We ran hybrid DFT (HSE06) on CuInI₄ in I4̄ and found that its magnetic moment is 0.00 μB per formula unit.